Calculated properties

Calculations on Rb5ZnGeBr3 in No. 51 with DFT (r2SCAN) yield a conventional cell volume (20 atoms) of 830.0 Å³.
Calculations on Cr4C2SCl2 in No. 194 with r2SCAN+rVV10 yield a cell volume of 237.8 Å³ and a number of formula units Z of 2.
With DFT (PBE), we obtain for Heusler ScCu2Al a unit cell volume of 239.7 Å³ and a number of formula units Z of 4.
Calculations on KSrCuH4 in No. 11 with DFT (r2SCAN) yield a volume of the conventional unit cell of 227.2 Å³ and a number of atoms in the cell of 14.
Calculations on TiHf5Zr3 in No. 189 with PET-OMAD-S (machine-learned potential) yield a cell volume of 190.3 Å³ and a number of atoms in the cell of 9.
With DFT (r2SCAN), we obtain for Cu2CdSiSe4 in No. 31 a volume of the unit cell (16 atoms) of 358.6 Å³.
Calculations on Ag8Ga3 in No. 12 with DFT (r2SCAN) yield a unit cell volume of 372.3 Å³ and a number of atoms in the cell of 22.
Calculations on V3GeO8 in No. 5 with PBE+U yield a volume of the unit cell of 231.4 Å³ and a number of atoms in the cell of 24.